PBEsol run on NiCo₂IrGe₄ (space group Pm) finished: conventional cell volume (Z = 1) = 108.7 Å³, volume per atom = 13.59 Å³
r²SCAN run on BiSi3 (space group Im-3m) finished: conventional cell volume = 166.5 Å³, number of atoms in the cell = 8
PBEsol run on Cu₈SeO₃ (space group F-43m) finished: conventional cell volume = 715.0 Å³, number of formula units Z = 4
r²SCAN run on AlZrN₂ (space group I4₁/amd) finished: conventional cell volume (Z = 4) = 167.9 Å³
r2SCAN+rVV10 run on RuTa₈ (space group R-3) finished: conventional cell volume (hexagonal axes) = 466.8 Å³, number of atoms in the cell = 27
r²SCAN run on ScHf2N3 (space group C2/m) finished: conventional cell volume (24 atoms) = 275.8 Å³
PBEsol run on B1 hafnium monocarbide finished: conventional cell volume = 97.93 Å³, number of atoms in the cell = 8
r2SCANh run on Sn₆TiGa₁₆NiO₄₀ (space group P1) finished: conventional cell volume (Z = 1) = 740.5 Å³